Computed values

r2SCANh run on Cu16 Ge8 O1 S31 Zn8 (Cm, no. 8) finished: unit cell volume (Z = 2) = 2345 Å³, volume per atom = 18.32 Å³
r2SCAN+rVV10 run on Br1 I1 Zr1 (R3̄, no. 148) finished: unit-cell volume (hexagonal axes) = 1698 Å³, number of formula units Z = 18, volume per atom = 31.44 Å³
PBEsol run on Ni1 Pt1 (C2/m, no. 12) finished: volume of the conventional unit cell = 52.05 Å³, number of formula units Z = 2, volume per atom = 13.01 Å³
PBE run on Au4 In2 K1 (I4/mcm, no. 140) finished: cell volume = 668.6 Å³, number of formula units Z = 4, volume per atom = 23.88 Å³
r²SCAN run on Pt1 Sc2 Si1 (Amm2, no. 38) finished: cell volume (Z = 2) = 148.7 Å³, volume per atom = 18.59 Å³
r²SCAN run on SrCa3Mg4Si4 (P-6m2) finished: unit cell volume = 294.7 Å³, number of formula units Z = 1
r2SCAN+U run on calcium ferrate(IV) (CaFeO₃) (R3̄c, no. 167) finished: conventional cell volume (hexagonal axes) = 321.6 Å³, number of formula units Z = 6, volume per atom = 10.72 Å³
r²SCAN run on CaCu2SiS4 (I-42m) finished: unit cell volume (Z = 2) = 313.4 Å³